Calculations on α-GaN (under +1.5% shear between [0001] and [1-100]) with HSE06 yield a calculated E_gap of 3.16 eV. As measured, unstrained GaN (2H, P63mc) has a band gap of 3.5 eV (2 K, gap at Gamma).

Calculations on orthorhombic Al5Cu3La [Cmcm, orthorhombic] with r2SCAN yield a mean atoms-in-molecules (AIM) basin volume for La of 23.9 Å3, a mean atoms-in-molecules (AIM) basin volume for Cu of 25.0 Å3 and a mean atoms-in-molecules (AIM) basin volume for Al of 11.3 Å3.

With r2SCAN+U, we obtain for hexagonal Na3SmMn3O15As3 [P6_3/m, hexagonal] an effective density of states for holes at room temperature of 2.6e+20 cm^-3, a valence-band separation Ev1 − Ev2 within the VBM spin channel of 0.00 eV and an energy offset to the valence-band maximum of the other spin channel of 1.41 eV.

Calculations on monoclinic Cu11YSi [C2/m, monoclinic] with r2SCAN yield a reflectance (λ = 450 nm) of 58 %, a reflectance (λ = 550 nm) of 62 %, a reflectance (λ = 633 nm) of 69 % and a reflectance (λ = 650 nm) of 71 %.

Calculations on tetragonal PdNiZr4 [P4/mcc, tetragonal] with r2SCAN yield a Zr 4d PDOS per atom integrated over occupied states of 3.1, a centre of gravity of the occupied Zr 4d states with respect to the Fermi energy of -1.52 eV, a Ni 3d PDOS per atom integrated over occupied states of 8.8, a centre of gravity of the occupied Ni 3d states with respect to the Fermi energy of -2.42 eV, a Pd 4d PDOS per atom integrated over occupied states of 9.2 and a centre of gravity of the occupied Pd 4d states with respect to the Fermi energy of -4.00 eV.

With r2SCAN+U, we obtain for triclinic SnAl2FeO6 [P1, triclinic] a mean atoms-in-molecules (AIM) basin volume for Fe of 9.5 Å3, a mean atoms-in-molecules (AIM) basin volume for Al of 3.3 Å3, a mean atoms-in-molecules (AIM) basin volume for Sn of 10.1 Å3 and a mean atoms-in-molecules (AIM) basin volume for O of 12.1 Å3.

With r2SCAN, we obtain for a (010)-oriented surface of monoclinic Sn4Au4Cu3Ag [C2/m, monoclinic] (19.6 Å thick film) a work function φ of 4.66 eV.

With AM05, we obtain for cubic SnAgPd2 [Fm-3m, cubic] (remark: doubtful: it includes the strain energy of another functional's geometry) a heat of formation of -0.43 eV/atom.

Calculations on rhombohedral BiHf2As [R3m, rhombohedral] with r2SCAN yield a Hf 5d projected DOS at the Fermi level (states/eV per Hf atom) of 0.13, a Bi 6s projected DOS at the Fermi level (states/eV per Bi atom) of 0.001, a Bi 6p projected DOS at the Fermi level (states/eV per Bi atom) of 0.016, an As 4s projected DOS at the Fermi level (states/eV per As atom) of 0.00 and an As 4p projected DOS at the Fermi level (states/eV per As atom) of 0.007.

With r2SCAN, we obtain for orthorhombic Zn2PdIr2MgY3 [Amm2, orthorhombic] a calculated band gap with SOC of 0.00 eV.

Calculations on double perovskite RuYbSr2O6 with r2SCAN yield a Vzz(Sr) of -4.09 ×10²¹ V/m², a Sr quadrupolar asymmetry parameter ηQ of 0.58, a size of the Sr NMR quadrupolar coupling CQ of 30.2 MHz, a highest nuclear quadrupole resonance frequency of strontium of 4.89 MHz, a Vzz(Ru) of 0.65 ×10²¹ V/m² and a Ru quadrupolar asymmetry parameter ηQ of 0.29.

With r2SCAN shifted to the HSE06 gap, we obtain for orthorhombic KSeF5 [Pnma, orthorhombic] a threshold energy for direct absorption of 1 per micrometer of 6.36 eV, a calculated absorption threshold measured from the band-gap energy of 0.10 eV, a threshold energy for direct absorption of 10 per micrometer of 6.87 eV, a direct contribution to the absorption coefficient at 589 nm of 0.00 per μm and a limiting efficiency of a 0.5-micrometre-thick solar cell based on the direct absorption spectrum of 0.0 %.

With HSE06, we obtain for the point defect V(Ba) in triclinic UBa2Na2O2S4 [P-1, triclinic] an ε(+4/+2) − Ev of 0.11 eV, an Ec − ε(+4/+2) of 2.45 eV, an ε(0/−2) − Ev of 1.29 eV and an Ec − ε(0/−2) of 1.27 eV.

Calculations on cubic Zn7MgSe8 [F-43m, cubic] with r2SCAN yield an αV/3 at 1000 K of 8.5 ppm/K and an αV/3 at 1300 K of 8.5 ppm/K.

With PBE0, we obtain for N on O's site in cubic Sc2O3 [Ia-3] a metastable ε(+4/+3) − Ev of 1.83 eV, a metastable ε(+3/+2) − Ev of 1.53 eV, a metastable ε(+2/+1) − Ev of 2.25 eV and a metastable ε(+1/0) − Ev of 2.24 eV.

With HSE06, we obtain for KGaS2 [C2] a calculated E_gap of 4.19 eV.

Calculations on a (11-22)-oriented surface of D88 Zr5Si3 with r2SCAN yield a surface energy per unit area of 1.91 J m-2.

With r2SCAN, we obtain for tetragonal In5FeSc [P4/mmm, tetragonal] a Sc 3d PDOS per atom integrated over occupied states of 2.0, a centre of gravity of the occupied Sc 3d states with respect to the Fermi energy of -1.80 eV, a Fe 3d PDOS per atom integrated over occupied states of 6.8, a centre of gravity of the occupied Fe 3d states with respect to the Fermi energy of -2.51 eV, an In 5s PDOS per atom integrated over occupied states of 1.1 and a centre of gravity of the occupied In 5s states with respect to the Fermi energy of -5.86 eV.

Calculations on Fddd TiSi2(001) on I4/mcm CsN3(110) with r2SCAN+rVV10 yield a shortest nearest-neighbor distance across the interface of 2.05 angstrom and a dipole potential step across the interface of 2.73 eV.

With a dielectric-dependent hybrid+SOC, we obtain for β-Al0.75In0.5Ga0.75O3/β-In0.25Ga1.75O3 on β-Ga2O3(−201) a conduction band lineup (β-In0.25Ga1.75O3 measured from β-Al0.75In0.5Ga0.75O3) of -0.247 eV, a calculated band gap Eg of β-Al0.75In0.5Ga0.75O3 of 4.969 eV and a calculated band gap Eg of β-In0.25Ga1.75O3 of 4.871 eV.

Calculations on orthorhombic SnS [Cmc2_1, orthorhombic] with r2SCAN+rVV10 and r2SCAN (remark: signs depend on the cell's orientation) yield a piezoelectric charge constant (d15) of -25.0 pC/N, a piezoelectric charge constant (d24) of 40.8 pC/N, a piezoelectric charge constant (d31) of 37.4 pC/N, a piezoelectric charge constant (d32) of 11.0 pC/N and a piezoelectric charge constant (d33) of -88.2 pC/N.

Calculations on monoclinic Ge2TeS [P2_1/m, monoclinic] with r2SCAN yield an average electron effective mass of 0.34 m_0.

With r2SCAN, we obtain for tetragonal Mo4Nb3 [I4/mmm, tetragonal] an average Bader charge of Nb of 0.59 e and an average Bader charge of Mo of -0.44 e.

With r2SCAN, we obtain for orthorhombic IrLaO3 [Pnma, orthorhombic] a La 5d PDOS per atom integrated over occupied states of 1.1, a DOS-weighted average of E − E_VBM over occupied La 5d states of -5.09 eV, a La 4f PDOS per atom integrated over occupied states of 0.3, a DOS-weighted average of E − E_VBM over occupied La 4f states of -3.49 eV, an Ir 5d PDOS per atom integrated over occupied states of 7.1 and a DOS-weighted average of E − E_VBM over occupied Ir 5d states of -3.03 eV.